Calculations on GaPtPdHf [F-43m] with DFT-r2SCAN yield an E_above_hull of 100 meV atom⁻¹, a cohesion energy of 5.61 eV per atom, a D(EF) of 0.47 per eV per atom, an unrenormalized Sommerfeld coefficient γ0 of 4.44 mJ/(mol K²), a crystal density of 13.96 g/cm^3 and a formation energy per atom including spin-orbit coupling of -0.854 eV per atom.
With PBEsol+DMFT, we obtain for BiPd₅Se₂ [I4/mmm] a Sommerfeld parameter γ of 9.120 mJ/(mol K²).
With PBEsol+DMFT, we obtain for V₂TiC₂ [Immm] a Sommerfeld parameter γ of 5.005 mJ/(mol K²).
With DFT-r2SCAN, we obtain for Pd₆Sr₂Ge₃ [P-62m] an E_above_hull of 70 meV atom⁻¹, a cohesion energy of 4.25 eV per atom, a D(EF) of 0.38 per eV per atom, an unrenormalized Sommerfeld coefficient γ0 of 9.9 mJ/(mol K²) and a crystal density of 8.02 g/cm^3.
With r²SCAN+rVV10, we obtain for amorphous (La₂O₃)₀.₃₁₅(ZrO₂)₀.₄₆₂(Ta₂O₅)₀.₂₂₃ (remark: a learned potential made the glass) a lattice vibrational entropy at 300 K of 2.62 k_B per atom and a vibrational zero-point energy of 63.1 meV atom⁻¹.
Calculations on AlMn₃V₂ [Cmmm] (+1.6% uniaxial deformation along [100]) with PBEsol+DMFT yield a Sommerfeld parameter γ of 47.760 mJ/(mol K²).
With PBEsol+DMFT, we obtain for NiCo₃Zr₄Si₄ [I-42m] ((001) in-plane biaxial strain of +1%) a Sommerfeld parameter γ of 69.22 mJ/(mol K²).
With PBEsol+DMFT, we obtain for Ni₃Zn [I4/mmm] a Sommerfeld parameter γ of 28.028 mJ/(mol K²).
With PBEsol+DMFT, we obtain for a sheet of PtSnV2Se8 [C2/m] (1 layer) a Sommerfeld parameter γ of 54.10 mJ/(mol K²).
With DFT-r2SCAN, we obtain for NiCo₂Ti₂ [Cmcm] an E_above_hull of 94 meV atom⁻¹, a cohesion energy of 5.00 eV per atom, a D(EF) of 0.57 per eV per atom, an unrenormalized Sommerfeld coefficient γ0 of 6.65 mJ/(mol K²) and a crystal density of 7.08 g/cm^3.
Calculations on CaP3 [P-1] with DFT-r2SCAN yield a vibrational contribution to the entropy at 50 K of 6.4 J/(mol K), a vibrational contribution to the entropy at 100 K of 26.8 J/(mol K), a vibrational contribution to the entropy at 200 K of 68.4 J/(mol K), a vibrational contribution to the entropy at 298 K of 100.8 J/(mol K), a vibrational contribution to the entropy at 600 K of 165.2 J/(mol K) and a vibrational contribution to the entropy at 1000 K of 214.8 J/(mol K).
Calculations on RuCa₃LiO₆ [R-3c] with DFT-r2SCAN yield a vibrational contribution to the entropy at 50 K of 9 J/(mol K), a vibrational contribution to the entropy at 100 K of 46 J/(mol K), a vibrational contribution to the entropy at 200 K of 140 J/(mol K), a vibrational contribution to the entropy at 298 K of 220 J/(mol K), a vibrational contribution to the entropy at 600 K of 388 J/(mol K) and a vibrational contribution to the entropy at 1000 K of 524 J/(mol K).